Computed values

According to r²SCAN, RbLaS₂ (R3̄m, #166) has a unit-cell volume (hexagonal axes) of 370.1 Å³ and a number of atoms in the cell of 12.
According to DFT-LDA, InGaSe2 (I4/mcm) has a unit-cell volume (16 atoms) of 377.6 Å³.